r2SCAN+rVV10 with HSE06 band edges run on P42/mnm MgF2(100) on F-43m GaAs(100) finished: valence band lineup (MgF2 measured from GaAs) = -7.11 eV, conduction band lineup (MgF2 measured from GaAs) = 1.21 eV
DFT-r2SCAN run on Pt9MnTi2 [P4/mmm, #123] finished: ⟨q_Bader⟩(Ti) = 1.70 e, ⟨q_Bader⟩(Mn) = 1.10 e, ⟨q_Bader⟩(Pt) = -0.50 e
HSE06 with spin–orbit coupling run on V3CsO8 [P2_1/m, #11], free carriers (electrons) finished: peak relaxation-time-normalized power factor at room temperature = 6.6 ×10¹⁰ W/(m K² s), peak relaxation-time-normalized power factor at 600 K = 11 ×10¹⁰ W/(m K² s), peak relaxation-time-normalized power factor at 900 K = 13 ×10¹⁰ W/(m K² s)
DFT-r2SCAN run on KLiSi2O5 [P21] finished: max. phonon frequency = 1170 cm^-1, highest zone-center longitudinal optical phonon frequency = 1170 cm^-1, arithmetic mean of the phonon frequencies = 476 cm^-1, Θ_D from the first moment of the phonon DOS = 913 K, widest phononic band gap = 140 cm^-1, zero-point energy = 88.5 meV/atom